Computed values

We ran r²SCAN on Ti3AuN (space group Cmcm) and found that its cell volume is 282.2 Å³ and its number of atoms in the cell is 20.

When Cs4PdPb4 (space group I-4) is calculated with r²SCAN, the unit-cell volume is 943.9 Å³ and the number of formula units Z is 2.

We ran r²SCAN on Ti7V16SiO56 (space group R-3) and found that its volume of the unit cell (hexagonal axes) is 3631 Å³ and its number of formula units Z is 3.

We ran GGA-PBEsol on Be3Hg2S3Te2 (space group I-4m2) and found that its unit-cell volume is 427.3 Å³ and its number of atoms in the cell is 20.

When Ba2NiMnO6 (space group P-3m1) is calculated with r²SCAN+U, the cell volume V (Z = 1) is 134.8 Å³.

We ran r²SCAN+D4 on LaBiOS2 (space group Pmn21) and found that its conventional cell volume (10 atoms) is 229.7 Å³ and its volume per atom is 22.97 Å³.

We ran r²SCAN on HfTaMoIr (space group F-43m) and found that its unit cell volume (16 atoms) is 268.6 Å³.

When Rh3CuAl4 (space group P4/mmm) is calculated with HSE, the unit cell volume is 104.9 Å³ and the number of formula units Z is 1.